Computed values

We ran LDA on B1 InN and found that its cell volume V (8 atoms) is 97.36 Å³.
When GeSn₃ (space group P4̄m2) is calculated with PET-MAD-S 1.6 (machine-learned potential), the unit-cell volume (4 atoms) is 129.1 Å³ and the volume per atom is 32.29 Å³.
We ran BLYP on HKSn (space group Ama2) and found that its conventional cell volume (12 atoms) is 366.8 Å³.
When GeSi (space group Pmma) is calculated with PBEsol, the volume of the conventional unit cell is 85.77 Å³ and the number of formula units Z is 2.
When Ag₂Cu₂Pt₃ (space group C2/m) is calculated with r2SCAN, the unit cell volume is 206.9 Å³ and the number of formula units Z is 2.
We ran rev-vdW-DF2 on O₈P₂SiW (space group Pm) and found that its cell volume is 149.9 Å³ and its number of atoms in the cell is 12.
When Ba2B6O9(OH)4 (space group P21) is calculated with revTPSS, the unit-cell volume is 501.5 Å³ and the number of atoms in the cell is 50.
We ran PBE on SnO2 (space group P42/nmc) and found that its unit cell volume is 71.41 Å³, its number of formula units Z is 2 and its volume per atom is 11.90 Å³.
We ran PET-OMAD-S (machine-learned potential) on Au2In4Bi (space group I4mm) and found that its unit cell volume is 325.6 Å³, its number of formula units Z is 2 and its volume per atom is 23.25 Å³.
When As₂In₃P (space group Imm2) is calculated with r2SCAN, the cell volume V (Z = 2) is 330.5 Å³.
We ran r2SCAN on ClHf₅O₂₉YZr₁₀ (space group P1) and found that its cell volume is 567.6 Å³ and its number of atoms in the cell is 46.
When InO₆ScW (space group P3̄1c) is calculated with r2SCAN+D3(BJ)-ATM, the unit cell volume (18 atoms) is 213.4 Å³ and the volume per atom is 11.86 Å³.
When Ag₃Se₄V (space group P4̄3m) is calculated with SCAN+rVV10, the cell volume V is 221.3 Å³ and the number of formula units Z is 1.
We ran PBEsol on CrRh6Sn (space group P4/mmm) and found that its unit-cell volume is 111.6 Å³, its number of atoms in the cell is 8 and its volume per atom is 13.94 Å³.
When AlCNSi (space group P3m1) is calculated with r2SCAN, the unit-cell volume (4 atoms) is 41.56 Å³.
When Ba₂S₃ (space group I4₁md) is calculated with PBEsol, the volume of the conventional unit cell is 551.0 Å³ and the number of atoms in the cell is 20.
When InSc₂Se (space group R3̄m) is calculated with PBEsol, the unit cell volume (hexagonal axes, 12 atoms) is 259.9 Å³ and the volume per atom is 21.66 Å³.
We ran r2SCAN+rVV10 on D022 TaPd3 (space group I4/mmm) and found that its unit cell volume (Z = 2) is 120.2 Å³ and its volume per atom is 15.02 Å³.
We ran r2SCAN on Cu4AuZn (space group P6/mmm) and found that its conventional cell volume (6 atoms) is 77.58 Å³.
We ran r2SCAN+rVV10 on Al₂O₅SnZn (space group Cm) and found that its conventional cell volume (144 atoms) is 1611 Å³.
When CaSe (space group P6₃/mmc) is calculated with r2SCAN, the cell volume V is 105.9 Å³ and the number of atoms in the cell is 4.
We ran r2SCAN on AuCu3-type In₃Yb and found that its cell volume is 97.61 Å³, its number of atoms in the cell is 4 and its volume per atom is 24.40 Å³.
When Ti2AlC (space group R-3m) is calculated with r2SCAN, the cell volume V (hexagonal axes, Z = 6) is 346.3 Å³.
When Sc5CoPt4 (space group P4/mmm) is calculated with r2SCAN, the cell volume V is 173.4 Å³ and the number of formula units Z is 1.
We ran r2SCAN+SOC on Ga4Al3P4As3 (space group Imm2) and found that its unit cell volume is 599.2 Å³ and its number of formula units Z is 2.
We ran r2SCAN on MoNb₆Pd (space group Fmmm) and found that its conventional cell volume (32 atoms) is 553.5 Å³.
When AlSnTe₃ (space group P3̄1m) is calculated with r2SCAN+rVV10, the unit cell volume is 322.8 Å³, the number of atoms in the cell is 10 and the volume per atom is 32.28 Å³.
When Ir3Cu2 (space group R-3m) is calculated with PBEsol, the unit cell volume (hexagonal axes, 15 atoms) is 198.3 Å³.
When Al₂Ge₂O₇ (space group C2/c) is calculated with r2SCAN, the unit cell volume (Z = 4) is 504.2 Å³ and the volume per atom is 11.46 Å³.
We ran r2SCAN on In₂PSb (space group R3m) and found that its conventional cell volume (hexagonal axes) is 363.7 Å³ and its number of atoms in the cell is 12.
When CsAuSb (space group Cmcm) is calculated with HSEsol, the volume of the conventional unit cell is 909.6 Å³ and the number of atoms in the cell is 24.
We ran PBE on WVO4 (space group P2/m) and found that its unit cell volume (6 atoms) is 64.78 Å³.